First-principles data

At the ensemble Monte Carlo (on r²SCAN's valleys corrected by HSE06, with an input set by hand) level, InVO4 in Cmcm (bands: hse06, direction: fastest, kelvin: 300, field: 300, length: 50, alpha: 1.0) (remark: with an input chosen by hand, still rising where the simulation ends) shows a peak electron drift velocity of 1.10 10⁷ cm/s.
At the ensemble Monte Carlo (on r²SCAN's valleys corrected by HSE06) level, GaN (gallium nitride) (bands: hse06, direction: fastest, kelvin: 300, field: 100, length: 50) shows a peak electron drift velocity of 3.24 10⁷ cm/s, an applied field needed to bring electrons to 90% of their highest drift velocity of 130 kV/cm, a field strength at which the electron drift velocity vd peaks of 190 kV/cm, a (v_peak − vd(2E_peak))/v_peak for electrons of 36 %, an electron drift velocity at 100 kV/cm of 2.59 10⁷ cm/s and an average electron energy at 100 kV/cm of 0.119 eV.
According to ensemble Monte Carlo (on r²SCAN's valleys corrected by HSE06), Cd4InGaAs2S4 in Cm (bands: hse06, direction: fastest, kelvin: 300, field: 100, length: 50) has a peak electron drift velocity of 2.05 10⁷ cm/s, an applied field needed to bring electrons to 90% of their highest drift velocity of 19 kV/cm, a field strength at which the electron drift velocity vd peaks of 26 kV/cm, a (v_peak − vd(2E_peak))/v_peak for electrons of 33 %, an electron drift velocity at 100 kV/cm of 0.89 10⁷ cm/s and an average electron energy at 100 kV/cm of 1.015 eV.